Computed values

KAgZn2Cl6 in C2/c was studied in r2SCAN+rVV10, where its field gradient Vzz (Zn) equals 2.79 ×10²¹ V/m², its field gradient's asymmetry (Zn) equals 0.89, its quadrupole coupling size (Zn) equals 8.22 MHz and its highest NQR line (Zn) equals 2.21 MHz.
Within r²SCAN, CrNiPdPt in I-4m2 is found to have a field gradient Vzz (Cr) of 1.66 ×10²¹ V/m², a field gradient's asymmetry (Cr) of 0.30, a quadrupole coupling size (Cr) of 6.01 MHz, a highest NQR line (Cr) of 3.05 MHz and a field gradient's asymmetry (Ni) of 0.78.
Within r²SCAN, CsTm(SeO3)Cl2 in P21/c is found to have a field gradient Vzz (Cs) of -6.54 ×10²¹ V/m², a field gradient's asymmetry (Cs) of 0.85, a quadrupole coupling size (Cs) of 0.543 MHz, a highest NQR line (Cs) of 0.107 MHz, a field gradient Vzz (Se) of -35.5 ×10²¹ V/m² and a field gradient's asymmetry (Se) of 0.15.
Within r²SCAN, ordered Mg0.5Zn2.5Au in Immm is found to have a field gradient Vzz (Mg) of 3.57 ×10²¹ V/m², a field gradient's asymmetry (Mg) of 0.27, a quadrupole coupling size (Mg) of 17.2 MHz and a highest NQR line (Mg) of 5.08 MHz.
Within r²SCAN, YMgCu10 in Pmmm is found to have a field gradient Vzz (Y) of 5.67 ×10²¹ V/m², a field gradient's asymmetry (Y) of 0.10, a field gradient Vzz (Mg) of 1.69 ×10²¹ V/m², a field gradient's asymmetry (Mg) of 0.07, a quadrupole coupling size (Mg) of 8.12 MHz and a highest NQR line (Mg) of 2.44 MHz.
Within r²SCAN, V6CrMn in Amm2 is found to have a field gradient Vzz (Cr) of -1.01 ×10²¹ V/m², a field gradient's asymmetry (Cr) of 0.02, a quadrupole coupling size (Cr) of 3.68 MHz, a highest NQR line (Cr) of 1.84 MHz, a field gradient Vzz (Mn) of -0.61 ×10²¹ V/m² and a field gradient's asymmetry (Mn) of 0.25.
double half-Heusler Ti2FeNiSb2 was studied in r²SCAN, where its field gradient Vzz (Ti) equals -1.98 ×10²¹ V/m², its field gradient's asymmetry (Ti) equals 0.87, its quadrupole coupling size (Ti) equals 11.8 MHz, its highest NQR line (Ti) equals 2.33 MHz, its field gradient Vzz (Fe) equals 0.52 ×10²¹ V/m² and its field gradient's asymmetry (Fe) equals 0.00.
Within r2SCAN+U, Ga2VMoO6 in C2/c is found to have a field gradient Vzz (Ga) of 5.47 ×10²¹ V/m², a field gradient's asymmetry (Ga) of 0.30, a quadrupole coupling size (Ga) of 22.6 MHz, a highest NQR line (Ga) of 11.5 MHz, a field gradient Vzz (V) of -6.09 ×10²¹ V/m² and a field gradient's asymmetry (V) of 0.06.
Within r²SCAN, RuRh3Ga4 in P4/mmm is found to have a field gradient Vzz (Ga) of -1.11 ×10²¹ V/m², a field gradient's asymmetry (Ga) of 0.88, a quadrupole coupling size (Ga) of 4.58 MHz and a highest NQR line (Ga) of 2.57 MHz.
Within r2SCAN+U+rVV10, Mn2(TeO3)Br2 in P21/m is found to have a field gradient Vzz (Te) of -43.4 ×10²¹ V/m² and a field gradient's asymmetry (Te) of 0.10.
Y2Pd2Ga3 in C2/m was studied in r²SCAN, where its field gradient Vzz (Y) equals -2.56 ×10²¹ V/m², its field gradient's asymmetry (Y) equals 0.82, its field gradient Vzz (Pd) equals -4.65 ×10²¹ V/m², its field gradient's asymmetry (Pd) equals 0.99, its quadrupole coupling size (Pd) equals 74.2 MHz and its highest NQR line (Pd) equals 19.7 MHz.
Zr3Pd4Zn2 in C2/m was studied in r²SCAN, where its field gradient Vzz (Zn) equals -1.80 ×10²¹ V/m², its field gradient's asymmetry (Zn) equals 0.18, its quadrupole coupling size (Zn) equals 5.30 MHz and its highest NQR line (Zn) equals 1.58 MHz.
La4AgZn in P4/mmm was studied in r²SCAN, where its field gradient Vzz (Ag) equals -3.46 ×10²¹ V/m², its field gradient's asymmetry (Ag) equals 0.00, its field gradient Vzz (Zn) equals -1.25 ×10²¹ V/m², its field gradient's asymmetry (Zn) equals 0.00, its quadrupole coupling size (Zn) equals 3.68 MHz and its highest NQR line (Zn) equals 1.10 MHz.
Na2Pd(NO3)4 in P21/c was studied in r²SCAN, where its field gradient Vzz (Na) equals 0.54 ×10²¹ V/m², its field gradient's asymmetry (Na) equals 0.58, its quadrupole coupling size (Na) equals 1.35 MHz and its highest NQR line (Na) equals 0.712 MHz.
Sc2MgPd9 in P4/mmm was studied in r²SCAN, where its field gradient Vzz (Sc) equals -0.08 ×10²¹ V/m², its field gradient's asymmetry (Sc) equals 0.00, its quadrupole coupling size (Sc) equals 0.446 MHz, its highest NQR line (Sc) equals 0.096 MHz, its field gradient Vzz (Mg) equals 0.12 ×10²¹ V/m² and its field gradient's asymmetry (Mg) equals 0.00.
Within r²SCAN, Ti6Sn2As in P-62m is found to have a field gradient Vzz (Sn) of 13.2 ×10²¹ V/m², a field gradient's asymmetry (Sn) of 0.00, a field gradient Vzz (As) of -5.24 ×10²¹ V/m², a field gradient's asymmetry (As) of 0.00, a quadrupole coupling size (As) of 39.4 MHz and a highest NQR line (As) of 19.7 MHz.
Within r²SCAN, HfVSi in Pnma is found to have a field gradient Vzz (Hf) of 5.99 ×10²¹ V/m², a field gradient's asymmetry (Hf) of 0.50, a quadrupole coupling size (Hf) of 488 MHz, a highest NQR line (Hf) of 102 MHz, a field gradient Vzz (V) of -2.33 ×10²¹ V/m² and a field gradient's asymmetry (V) of 0.69.
RbYTe2O8 in C2/c was studied in r²SCAN, where its field gradient Vzz (Te) equals 12.6 ×10²¹ V/m² and its field gradient's asymmetry (Te) equals 0.95.
Pa3UN7 in Cmcm was studied in r²SCAN, where its field gradient Vzz (U) equals 83.8 ×10²¹ V/m² and its field gradient's asymmetry (U) equals 0.14.
Within r2SCAN+rVV10, BaLaAuTeS2 in Cmcm is found to have a field gradient Vzz (Ba) of -4.19 ×10²¹ V/m², a field gradient's asymmetry (Ba) of 0.41, a quadrupole coupling size (Ba) of 23.9 MHz, a highest NQR line (Ba) of 12.3 MHz and a field gradient's asymmetry (La) of 0.99.
ordered Sr0.25Ca0.75Zn2 in P3m1 was studied in r²SCAN, where its field gradient Vzz (Sr) equals 2.19 ×10²¹ V/m², its field gradient's asymmetry (Sr) equals 0.00, its quadrupole coupling size (Sr) equals 16.2 MHz and its highest NQR line (Sr) equals 2.70 MHz.
Am2O2At in C2/m was studied in r²SCAN, where its field gradient Vzz (At) equals 17.7 ×10²¹ V/m² and its field gradient's asymmetry (At) equals 0.61.
CuFe2InSe4 in I-42m was studied in r²SCAN, where its field gradient Vzz (In) equals -1.08 ×10²¹ V/m², its field gradient's asymmetry (In) equals 0.00, its quadrupole coupling size (In) equals 20.1 MHz, its highest NQR line (In) equals 3.36 MHz, its field gradient Vzz (Se) equals 11.8 ×10²¹ V/m² and its field gradient's asymmetry (Se) equals 0.29.
Within r²SCAN, SrIrF6 in P-1 is found to have a field gradient Vzz (Sr) of -3.16 ×10²¹ V/m², a field gradient's asymmetry (Sr) of 0.50, a quadrupole coupling size (Sr) of 23.3 MHz and a highest NQR line (Sr) of 3.81 MHz.